r2SCAN+rVV10 predicts that W$_{3}$VSe$_{8}$ (space group P$\bar{6}$m2) (temperature: 300 K) has an intragranular κ$_{lat}$ along the a axis (grain size 100 nm) of 21 W/m·K, an intragrain lattice thermal conductivity along b for a grain size of 100 nm of 21 W/m·K and a lattice contribution to the thermal conductivity along c within one grain of size 100 nm of 0.32 W/m·K.
r²SCAN predicts that a (001) slab of YSi (yttrium monosilicide) (space group Pnma) (top layer YSi, then YSi) has a scalar surface stress ½ Tr f (positive if tensile) of 0.3 N/m.
PBEsol+DMFT predicts that V$_{8}$WMn$_{3}$ (space group P$\bar{4}$m2) has a largest long-lived d-shell local moment in the paramagnetic state of 2.770 Bohr magnetons and a largest instantaneous d-electron local moment of 3.218 Bohr magnetons.
r2SCAN+rVV10 predicts that a-SnO$_{2}$–Ga$_{2}$O$_{3}$ (83.7 mol% SnO$_{2}$, 16.3 mol% Ga$_{2}$O$_{3}$) (remark: a learned potential made the glass) has a ρ of 6.28 g/cm3.
r2SCAN+U+rVV10 gives VAgNO$_{5}$ (space group C2) (without spin polarization) a ΔE$_{f}$ of -1.17 eV/atom.
r2SCAN + SOC predicts that holes in the valence band of tetragonal BaSrAg₂Se₂F₂ (space group P4mm, no. 99) has a max. power factor/τ (T = 300 K) of 7.2 ×10¹⁰ W/(m K² s), a max. power factor/τ (T = 600 K) of 20 ×10¹⁰ W/(m K² s) and a max. power factor/τ (T = 900 K) of 31 ×10¹⁰ W/(m K² s).
r²SCAN predicts that Ir$_{4}$RuNi (space group Pmmm) has a ΔE$_{f}$ of 0.01 eV/atom.
r²SCAN predicts that cubic Y₂MnGa₆ (space group Fm-3m, no. 225) has a nearest-neighbour Mn–Ga distance of 2.47 angstrom and a nearest-neighbour Y–Ga distance of 3.10 angstrom.
HSE06 + SOC gives holes in SnTeSe4 (space group C2/m) a peak relaxation-time-normalized power factor at room temperature with S at least 100 μV K⁻¹ in absolute value of 12 ×10¹⁰ W/(m K² s).
r²SCAN predicts that the (001) surface of NaY(PO4)F (space group C2/m) (ending in half a plane of Na2O2 over PO) has a filled surface-state position with respect to the VB maximum of 0.60 eV, a lowest empty surface level below the bottom of the conduction band of 0.69 eV and a scalar surface stress ½ Tr f (positive if tensile) of 1.9 N/m.
r²SCAN predicts that Ca2ZnMoO6 (space group R3) has an upper limit of the phonon spectrum of 804 cm⁻¹, a maximum longitudinal phonon frequency at the Gamma point of 804 cm⁻¹, a first moment of the normalized phonon density of states of 332 cm⁻¹, a Debye temperature from the mean phonon frequency of 636 K, a largest frequency gap in the phonon band structure of 81 cm⁻¹ and a zero-point energy (ZPE) of 61.7 meV per atom.
r2SCAN+U predicts that NiZnSrF$_{6}$ (space group P$\bar{3}$1c) has a G of 27.6 GPa, an elastic modulus of 73.9 GPa, a Poisson's ratio (μ) of 0.34, a mass density of 4.29 g/cm3, a hydrostatic bulk modulus of 75.7 GPa and a universal elastic anisotropy (A$_{U}$) of 1.2.
r²SCAN gives InSc$_{5}$N$_{6}$ (space group Pmmm) a frequency of the lowest Γ-point optical mode (negative values denote imaginary frequencies) of 114.5 cm⁻¹, an orientation-averaged phonon thermal conductivity at room temperature of 16.22 W/m·K and an average κ$_{L}$ at room temperature (isotopically pure) of 16.23 W/m·K.
r2SCAN+rVV10 gives BiAu$_{2}$Sb (space group R$\bar{3}$m) a reflectance at 450 nm of 84 %, a reflectance at 550 nm of 80 %, a reflectance at 633 nm of 76 % and a reflectance at 650 nm of 77 %.
r²SCAN predicts that WFeNi6 (space group P4/mmm) (at 2.5 GPa) has a calculated band gap of 0.00 eV.
r²SCAN predicts that Ti3Rh2Zn3 (space group P-62m) has an absorptive part of the interband relative permittivity at 0.5 eV of 90, an absorptive part of the interband relative permittivity at 0.75 eV of 69, an absorptive part of the interband relative permittivity at 1 eV of 46, an absorptive part of the interband relative permittivity at 1.25 eV of 34, an absorptive part of the interband relative permittivity at 1.5 eV of 26 and an absorptive part of the interband relative permittivity at 2 eV of 27.
r2SCAN+rVV10 gives a-SiO$_{2}$–La$_{2}$O$_{3}$–MgO–K$_{2}$O (82 mol% SiO$_{2}$, 6 mol% La$_{2}$O$_{3}$, 8.7 mol% MgO, 3.3 mol% K$_{2}$O) (remark: a learned potential made the glass; this method failed its lab check; its conductivities tend to be low) an Allen-Feldman thermal conductivity at 600 K of 0.928 W/m·K.
r²SCAN gives GaTlSi$_{3}$O$_{8}$ (space group P$\bar{1}$) a thallium electric field gradient (V$_{zz}$) of -9.32 ×10²¹ V/m², a η$_{Q}$(Tl) of 0.68, a gallium electric field gradient (V$_{zz}$) of -2.55 ×10²¹ V/m², a η$_{Q}$(Ga) of 0.25, a Ga quadrupolar coupling magnitude of 10.5 MHz and a highest Ga NQR frequency of 5.33 MHz.
PBEsol predicts that CsIF$_{6}$ (cesium hexafluoroiodate(V)) (space group R$\bar{3}$) (-2% isotropic strain within the (10$\bar{1}$0) plane) has a frequency of the lowest Γ-point optical mode (negative values denote imaginary frequencies) of 16.42 cm⁻¹, a relative permittivity ε$_{r}$ (electronic contribution, averaged over directions) of 2.399 and a mean long-wavelength refractive index of 1.549.
HSE06 gives TiPbSe$_{3}$ (space group Pm$\bar{3}$m) a calculated band gap of 0.00 eV.
PET-OMAD-S (machine-learned potential) gives Zr$_{5}$NbC$_{6}$ (space group P$\bar{3}$m1) a shear modulus (VRH average) of 152.2 GPa, a modulus of elasticity (Hill average) of 374.0 GPa, an elastic stiffness c11 of 421.4 GPa, an elastic stiffness c12 of 120.5 GPa, an elastic stiffness c13 of 145.1 GPa and an elastic stiffness c33 of 404.0 GPa.
r²SCAN predicts that Ba$_{4}$Te$_{3}$S (space group P2/c) has a r2SCAN band gap without spin-orbit coupling of 1.95 eV.
r²SCAN gives GdZnGa (space group P63/mmc) a single-crystal elastic constant C11 of 177 GPa, a single-crystal elastic constant C12 of 34.1 GPa, a single-crystal elastic constant C13 of 53.1 GPa, a single-crystal elastic constant C33 of 85.6 GPa and a single-crystal elastic constant C44 of 61.0 GPa.
r²SCAN predicts that MgZnO2 (space group Cm) (+1.6% biaxial strain in the (001) plane) has an a of 11.94 angstrom, a unit-cell edge length b of 3.316 angstrom, a unit-cell edge length c of 7.504 angstrom, a mass density of 4.213 g/cm3, an average nearest-neighbour interatomic distance of 1.976 angstrom and a shortest center-to-vertex distance in the Zn coordination polyhedron of 1.976 angstrom.
r²SCAN predicts that Ba$_{4}$GeAs$_{4}$ (space group P$\bar{4}$3n) (temperature: 300) has a highest principal lattice thermal conductivity (LTC) at room temperature from an r2SCAN phonon BTE calculation of 1.26 W/m·K, a κ$_{L}$ (avg., isotopically pure, 300 K, r2SCAN-BTE) of 1.26 W/m·K, a proportion of heat-carrying phonon scattering due to four-phonon interactions in an r2SCAN BTE calculation at room temperature of 2.9 %, a MFP below which phonons contribute 50% of κ$_{lat}$ at room temperature (r²SCAN, BTE) of 69.8 nm, a lattice thermal conductivity κ$_{a}$ at room temperature from r2SCAN BTE calculations of 1.26 W/m·K and a b-axis lattice thermal conductivity at room temperature from the Boltzmann transport equation with r2SCAN of 1.26 W/m·K.
MVS gives GaInLa (space group P6$_{3}$/mmc) a calculated band gap of 0.00 eV.
r2SCAN + SOC predicts that electrons in GeSb2Te4 (space group R3m) (remark: The undoped crystal's own electrons and holes change the coefficient by 10 μV/K or more up to 10¹⁹ per cm³ at 300 K, up to 10²⁰ at 600 K and up to 10²⁰ at 900 K, and the second set's often at heavier doping and lower temperature too. Those values, of which some even have their sign reversed, hang on the overlap, and on giving electrons and holes the same relaxation time. r2SCAN can close a real gap. HSE06 gives these bands no gap) has a thermopower S with 1e+18 carriers/cm³ at room temperature of 11 μV K⁻¹, a thermopower S with 1e+19 carriers/cm³ at room temperature of 1 μV K⁻¹, a thermopower S with 1e+20 carriers/cm³ at room temperature of -25 μV K⁻¹ and a thermopower S with 1e+21 carriers/cm³ at room temperature of -71 μV K⁻¹.
r2SCAN+rVV10 predicts that Rb2CePmS4 (space group P2/m) (remark: 4f levels left out) has a calculated direct band gap of 0.69 eV.
r2SCAN+rVV10 gives C$_{10}$H$_{12}$Cl$_{2}$N$_{4}$O$_{2}$Zn (space group P$\bar{1}$) an energy above hull (E$_{hull}$) of 219 meV per atom, a cohesive energy of 4.65 eV/atom and a mass density of 1.83 g/cm3.
HSE06 predicts that a (11$\bar{1}$) slab of MgV$_{2}$O$_{6}$ (magnesium metavanadate) (space group C2/c) (top layer O, then V, from the bulk band edges) has a surface ionisation energy of 9.70 eV.
r²SCAN predicts that Y3MnS6 (space group Cmc21) has a hydrostatic pressure coefficient of the energy gap of -9.0 meV/GPa, a calculated volume deformation potential of the band gap a$_{V}$ of 0.61 eV, a calculated V(∂E$_{g}$^dir/∂V) of 0.71 eV, a fractional change in magnetic moment per fractional change in volume of 0.22 and a hydrostatic bulk modulus of 67.4 GPa.
PET-MAD-S 1.6 (machine-learned potential) predicts that SnHfGe$_{2}$O$_{8}$ (space group I$\bar{4}$) has a frequency of the lowest Γ-point optical mode (negative values denote imaginary frequencies) of 125.1 cm⁻¹, an orientation-averaged phonon thermal conductivity at room temperature of 6.072 W/m·K, a basal-plane (⊥ c) lattice thermal conductivity at room temperature of 7.318 W/m·K, a phonon thermal conductivity along the c-axis at room temperature of 3.581 W/m·K and an average κ$_{L}$ at room temperature (isotopically pure) of 6.136 W/m·K.